Simulation summary

At the WC level, MnSnNi₆ (space group P4/mmm, No. 123) (periodic 2/2 multilayer) shows a magnetization M of 0.6 μB per atom.
At the r2SCAN+U level, Mo₂O₄(P₂O₇) (space group Pc, No. 7) shows a magnetization M of 0.0 μB per atom.
At the r²SCAN level, BiRhO3 (space group Pnma) shows a magnetization M of 0.0 μB per atom.
According to PBEsol, IrMn₃Ag₂ (space group Pm, No. 6) ((001) biaxial strain, ε = -3%) has a magnetization M of 0.5 μB per atom.